Calculated properties

- monoclinic HfZrO<sub>2</sub>F<sub>4</sub> in #5: r2SCAN calculated smallest direct gap 4.65 eV